{"compound": "Bi2AuSe2", "space_group": "P21/m", "method": "r²SCAN+rVV10", "electronic DOS at the Fermi energy [per eV per atom]": 0.19}